First-principles data

According to r2SCAN, trigonal yttrium iridium phosphide (Y$_{2}$Ir$_{12}$P$_{7}$) [P$\bar{3}$] has an absorption of a small sphere in water (400 to 700 nm) of 9.7 μm²/μm³ and an absorption of a small sphere in water (700 to 1350 nm) of 5.4 μm²/μm³.

At the r2SCAN level, tetragonal SrIn intermetallic [I4/mmm] shows an absorption of a small sphere in water (400 to 700 nm) of 26 μm²/μm³ and an absorption of a small sphere in water (700 to 1350 nm) of 5.6 μm²/μm³.

At the r2SCAN level, cubic Ce$_{3}$Ga intermetallic [Pm$\bar{3}$m] shows an absorption of a small sphere in water (400 to 700 nm) of 14 μm²/μm³ and an absorption of a small sphere in water (700 to 1350 nm) of 3.1 μm²/μm³.

At the r2SCAN+rVV10 level, K2CuTe2 [C2/m] shows an absorption of a small sphere in water (400 to 700 nm) of 4.4 μm²/μm³ and an absorption of a small sphere in water (700 to 1350 nm) of 22 μm²/μm³.

According to r2SCAN, orthorhombic zirconium platinum nitride (Zr$_{2}$PtN) [Cmcm] has an absorption of a small sphere in water (400 to 700 nm) of 16 μm²/μm³ and an absorption of a small sphere in water (700 to 1350 nm) of 5.3 μm²/μm³.

At the r2SCAN level, Pt8As [I4/mmm] shows an absorption of a small sphere in water (400 to 700 nm) of 9.7 μm²/μm³ and an absorption of a small sphere in water (700 to 1350 nm) of 2.5 μm²/μm³.

At the r2SCAN level, hexagonal TiCuSn intermetallic [P6$_{3}$/mmc] shows an absorption of a small sphere in water (400 to 700 nm) of 12 μm²/μm³ and an absorption of a small sphere in water (700 to 1350 nm) of 6.0 μm²/μm³.

According to r2SCAN, MgHf2Ag [P4mm] has an absorption of a small sphere in water (400 to 700 nm) of 14 μm²/μm³ and an absorption of a small sphere in water (700 to 1350 nm) of 4.1 μm²/μm³.